RbNbSe3 in Cmc21 was studied in r2SCAN, where its unit cell volume equals 591.6 Å³ and its number of formula units Z equals 4.
Within r2SCAN, hexagonal yttrium orthoaluminate in P6₃cm is found to have a unit cell volume of 350.1 Å³, a number of atoms in the cell of 30 and a volume per atom of 11.67 Å³.
Within r2SCAN-L, alpha-lithium oxide is found to have a unit cell volume of 94.79 Å³ and a number of formula units Z of 4.
Within PBEsol, tetragonal CaCu₂GeSe₄ in I-42m is found to have a unit cell volume of 375.2 Å³ and a number of formula units Z of 2.
Within HSE06, Co2B in I4/mmm is found to have a unit cell volume (6 atoms) of 57.59 Å³.
BaAu2Sb2 in P4/nmm was studied in r2SCAN, where its unit cell volume equals 269.0 Å³, its number of formula units Z equals 2 and its volume per atom equals 26.90 Å³.
C15 TaCr₂ was studied in OFR2, where its unit cell volume (Z = 8) equals 321.5 Å³.
Within PET-OMat-S (machine-learned potential), monoclinic Pd₈Si₂P in C2/m is found to have a unit cell volume (22 atoms) of 322.8 Å³.
trigonal SnGe in P3m1 was studied in WC, where its unit cell volume equals 234.8 Å³ and its number of atoms in the cell equals 8.
monoclinic ZnHg₂S₃ in Cc was studied in HSE06, where its unit cell volume equals 569.9 Å³ and its number of atoms in the cell equals 24.
Within r2SCAN+rVV10, orthorhombic LaAsS in Pnma is found to have a unit cell volume of 574.8 Å³ and a number of atoms in the cell of 24.
Within PET-OMat-S (machine-learned potential), trigonal Pb₂SnS₃ in P-3m1 is found to have a unit cell volume of 158.0 Å³, a number of formula units Z of 1 and a volume per atom of 26.34 Å³.
Within LDA, Ga5In2As4Sb3 in R3m is found to have a unit cell volume (hexagonal axes, Z = 3) of 1099 Å³.
tetragonal KYCo₂O₅ in P-42₁m was studied in r2SCAN+U, where its unit cell volume equals 221.2 Å³, its number of atoms in the cell equals 18 and its volume per atom equals 12.29 Å³.
Within r2SCAN+rVV10, tetragonal AlSnO₂ in I4/mmm is found to have a unit cell volume of 287.0 Å³ and a number of formula units Z of 4.
Within r2SCAN, rhombohedral MgFeCu₂ in R3m is found to have a unit cell volume (hexagonal axes) of 502.9 Å³, a number of formula units Z of 9 and a volume per atom of 13.97 Å³.
Within r2SCAN, monoclinic Zn₁₂Ti₂₃SnO₆₀ in Cm is found to have a unit cell volume (192 atoms) of 2550 Å³.
Within r2SCAN+U, monoclinic mercury tungstate in C2/c is found to have a unit cell volume of 328.1 Å³ and a number of formula units Z of 4.
triclinic C₅H₈BrIN₂OTe in P-1 was studied in r2SCAN+D3(BJ), where its unit cell volume equals 525.2 Å³, its number of formula units Z equals 2 and its volume per atom equals 13.82 Å³.
Zn2SnSe4 in I-4 was studied in PBEsol, where its unit cell volume (14 atoms) equals 346.4 Å³ and its volume per atom equals 24.74 Å³.
Cd(OH)2 in Pna21 was studied in r2SCAN+D4, where its unit cell volume equals 199.0 Å³ and its number of formula units Z equals 4.
Within vdW-DF-cx, tetragonal LaTaN₂Se in P4mm is found to have a unit cell volume (5 atoms) of 93.19 Å³.
tetragonal W₄Co in I4/m was studied in PBEsol, where its unit cell volume equals 148.3 Å³, its number of formula units Z equals 2 and its volume per atom equals 14.83 Å³.
cubic ErPt₂ in Fd-3m was studied in SCAN, where its unit cell volume (Z = 8) equals 426.2 Å³.
rhombohedral InGa₆Sb₇ in R3 was studied in SevenNet-0+D3(BJ) (machine-learned potential), where its unit cell volume (hexagonal axes) equals 1244 Å³, its number of formula units Z equals 3 and its volume per atom equals 29.61 Å³.
Within r2SCAN, BaAlBr6 in Fm-3m is found to have a unit cell volume of 1449 Å³ and a number of atoms in the cell of 32.
Within PET-MAD-S 1.6 (machine-learned potential), cubic Ti₃Zn₂O in P4₁32 is found to have a unit cell volume (Z = 4) of 313.0 Å³ and a volume per atom of 13.04 Å³.
triclinic La₄Lu₃ScO₁₂ in P-1 was studied in r2SCAN, where its unit cell volume equals 286.3 Å³ and its number of atoms in the cell equals 20.
Within HSE06+D3(BJ), phenanthrene (C₁₄H₁₀) is found to have a unit cell volume of 458.4 Å³ and a number of formula units Z of 2.
Within PBEsol, Rh3Ni2Cu in P3m1 is found to have a unit cell volume of 74.28 Å³ and a number of formula units Z of 1.
Within PET-OMat-S (machine-learned potential), BaCu4P2 in C2/m is found to have a unit cell volume of 245.8 Å³ and a number of atoms in the cell of 14.
tetragonal CsK in P4/mmm was studied in PBEsol+D3(BJ), where its unit cell volume equals 161.9 Å³ and its number of formula units Z equals 1.